Calculated properties

## K2Sc2NpSe6 (space group C2/m)
r²SCAN+rVV10 results
electron density-of-states effective mass: 5.5 m_e
300 K effective density of conduction-band states NC: 3.3e+20 cm⁻³
gap to the next-higher conduction band in the same spin channel: 0.00 eV
mh*: 5.5 m_e
valence band DOS mass: 7.0 m_e
valence-band effective DOS at 300 K: 4.7e+20 cm⁻³

## Ba₃P₂S₈ (space group P2₁/c, #14)
r²SCAN+rVV10 results
mean Bader effective charge QB of Ba: 1.54 e
mean Bader effective charge QB of P: 1.64 e
mean Bader effective charge QB of S: -0.99 e

## intermetallic Y₂Ni₂Pt₅Cu (space group P4/mbm, #127)
r2SCAN results
μ_0M_s: 0.095 T
spin polarization at the Fermi level: -44 %

## C₄₀H₂₄F₄N₂O₈Rh₂ (space group P1̄, #2)
HSE06 results
calculated band-gap energy: 2.08 eV

## dolomite-type MgCd(CO₃)₂ (space group R3̄, #148)
r²SCAN with spin–orbit coupling results
r2SCAN gap with SOC: 4.42 eV

## Na₂PmSmS₄ (sodium promethium samarium sulfide) (space group P2/m, #10)
r2SCAN results
remark: 4f levels left out
energy above the ground-state hull: 0.0 meV per atom
density ρ: 4.08 g/cc

## SrCu2GeS4 (space group P3221), N on S's site, site 6c at 0.1 0.77 0.5
DD-RSH-CAM results
E(0/-) - E_VBM: 1.30 eV
E_CBM - E(0/-): 1.73 eV

## WS₂(0001)/LiI(111)
r²SCAN+rVV10 results
work of separation per unit area: 0.29 J/m2
shortest interatomic distance across the interface: 2.62 Å
interfacial dipole: -0.18 eV

## CaMoO₃ (calcium molybdenum oxide) (space group C2/c, #15)
r²SCAN+U shifted to the HSE06 gap results
refractive index for 589 nm light polarised at an angle of 6° to the b-axis: 1.53
RI at 589 nm (55° from the c axis): 1.40
real part of the refractive index at 589 nm with the electric field 35° off the a axis: 2.16

## S (space group P3₂21, #154), [0001] axis strained uniaxially by +1.5%
HSE06+D3 results
calculated band-gap energy: 3.25 eV
measured: unstrained S (Fddd): band gap = 2.6 eV (300 K)

## Mn₂CoPtN (manganese cobalt platinum nitride) (space group P4/mmm, #123)
r2SCAN results
Mn-site Vzz: -3.31 ×10²¹ V/m²
η of the EFG at Mn: 0.43
magnitude of CQ(Mn): 26.4 MHz
Mn NQR frequency ν_NQR (highest line): 7.65 MHz
Co-site Vzz: -3.87 ×10²¹ V/m²
η of the EFG at Co: 0.30

## Sr₂Nb₂O₇(010)/LaTaO₄(100)
r²SCAN+rVV10 results
work of separation per unit area: 1.53 J/m2
shortest interatomic distance across the interface: 2.37 Å
interfacial dipole: -1.14 eV